r2SCAN+U+rVV10 run on NiFeBr₄ in P2₁, monoclinic finished: min(E_non-FM) − EFM = -2 meV per magnetic atom
r2SCAN run on VCo2Ga5 in P42/m finished: min(E_non-FM) − EFM = -49 meV per magnetic atom
r2SCAN+U run on Ni₂VO₄F in I4₁/amd, tetragonal finished: min(E_non-FM) − EFM = -16 meV per magnetic atom
r2SCAN+rVV10 run on NaVCl₃ in Pnma, orthorhombic finished: min(E_non-FM) − EFM = -2 meV per magnetic atom
r2SCAN+U run on FeVO₄ in Cc, monoclinic finished: min(E_non-FM) − EFM = -110 meV per magnetic atom